Simulation summary

cubic potassium sulfide (K2S) in Fm-3m, 4 GPa | GW (G₀W₀@PBE) | calculated Eg: 4.56 eV
RuAl in P3m1 | PBEsol | ρ_calc: 7.518 g/cm^3 | mean nearest-neighbour (NN) spacing: 2.570 Å | a-axis lattice constant: 2.783 Å | length of lattice vector c: 8.437 Å | average Ru-site bond length (12 nearest neighbors): 2.688 Å; vs lab value: RuAl (B2, Pm-3m): density = 7.95 g/cm³
LuIr3B2 in P6/mmm | r2SCAN | ρ_calc: 16.25 g/cm^3 | atomization energy per atom: 7.08 eV atom⁻¹ | N(EF): 0.30 per eV per atom
silicon ditelluride (SiTe2), 2D sheet, bilayer, 180° twist, Te on top of Te | PBE+D3(BJ) | near-Fermi-level density of states (DOS, window half-width ≈ 0.2 eV): 0.454 states/eV per atom | bilayer E_bind per unit area: 0.263 J/m²
trigonal BNbV in P3m1 | PET-OMAD-S (machine-learned potential) (remark: doubtful: the cell is unstable against strain in DFT) | bulk modulus B: 175 GPa
CePt2Sn2 in P4/nmm | r2SCAN (remark: the magnetic order is undecided) | largest atomic magnetic moment: 1.05 Bohr magnetons | magnitude of the spin polarization at the Fermi level: 8 %
GaAlN2 in P4/mmm, -3% uniaxial strain along [001] | LDA | frequency of the lowest Γ-point optical mode (negative values denote imaginary frequencies): 231.0 1/cm
monoclinic I5KO13 in C2 | r2SCAN+rVV10 | formation energy from the elements: -0.46 eV atom⁻¹